Ca2IrPdN (space group P4/mmm)
functional: DFT-r2SCAN
mean Bader basin volume V$_{Bader}$ of Ca: 13.0 Å³
mean Bader basin volume V$_{Bader}$ of Ir: 25.1 Å³
mean Bader basin volume V$_{Bader}$ of Pd: 30.3 Å³
mean Bader basin volume V$_{Bader}$ of N: 11.6 Å³

BaSrAl$_2$Ge$_2$ (space group P-3m1, no. 164)
functional: DFT-r2SCAN
mean Bader basin volume V$_{Bader}$ of Ba: 29.9 Å³
mean Bader basin volume V$_{Bader}$ of Sr: 20.7 Å³
mean Bader basin volume V$_{Bader}$ of Al: 16.3 Å³
mean Bader basin volume V$_{Bader}$ of Ge: 39.3 Å³

Zn(OTf)2 (ZnC$_2$S$_2$O$_6$F$_6$) (space group R-3, no. 148)
functional: r2SCAN+rVV10
mean Bader basin volume V$_{Bader}$ of Zn: 8.4 Å³
mean Bader basin volume V$_{Bader}$ of C: 3.2 Å³
mean Bader basin volume V$_{Bader}$ of S: 4.8 Å³
mean Bader basin volume V$_{Bader}$ of O: 15.1 Å³
mean Bader basin volume V$_{Bader}$ of F: 15.4 Å³

NiMnFeSe$_3$ (space group P2$_1$/m, no. 11)
functional: r2SCAN+rVV10
mean Bader basin volume V$_{Bader}$ of Ni: 11.8 Å³
mean Bader basin volume V$_{Bader}$ of Mn: 11.3 Å³
mean Bader basin volume V$_{Bader}$ of Fe: 12.3 Å³
mean Bader basin volume V$_{Bader}$ of Se: 27.7 Å³

Mg3Ti3In2 (space group Amm2)
functional: DFT-r2SCAN
mean Bader basin volume V$_{Bader}$ of Mg: 7.3 Å³
mean Bader basin volume V$_{Bader}$ of Ti: 20.7 Å³
mean Bader basin volume V$_{Bader}$ of In: 37.3 Å³

Sc$_2$Ni$_3$Al$_5$ (space group Cmc2$_1$, no. 36)
functional: DFT-r2SCAN
mean Bader basin volume V$_{Bader}$ of Sc: 11.1 Å³
mean Bader basin volume V$_{Bader}$ of Ni: 25.6 Å³
mean Bader basin volume V$_{Bader}$ of Al: 10.4 Å³

Cs$_2$RbScF$_6$ (space group Fm-3m, no. 225)
functional: DFT-r2SCAN
mean Bader basin volume V$_{Bader}$ of Cs: 36.6 Å³
mean Bader basin volume V$_{Bader}$ of Rb: 23.6 Å³
mean Bader basin volume V$_{Bader}$ of Sc: 8.0 Å³
mean Bader basin volume V$_{Bader}$ of F: 16.8 Å³

Sr$_2$Au$_2$Ga (space group C2/m, no. 12)
functional: DFT-r2SCAN
mean Bader basin volume V$_{Bader}$ of Sr: 20.7 Å³
mean Bader basin volume V$_{Bader}$ of Au: 34.8 Å³
mean Bader basin volume V$_{Bader}$ of Ga: 20.9 Å³